Simulation summary

PET-MAD-S 1.6 (machine-learned potential) gives monoclinic Br2 I4 Nb1 Rb2 [C2/m, no. 12] a volume of the conventional unit cell of 697.2 Å³ and a number of atoms in the cell of 18.
r2SCAN+rVV10 gives rhombohedral Po1 Te1 [R3, no. 146] a volume of the conventional unit cell (hexagonal axes, 18 atoms) of 659.3 Å³.